cubic C(100)/monoclinic SrSiO$_3$(11$\bar{1}$) heterointerface; r2SCAN+rVV10 with HSE06 band edges; hole barrier from C into SrSiO$_3$: 1.77 eV; electron barrier from SrSiO$_3$ into C: 0.617 eV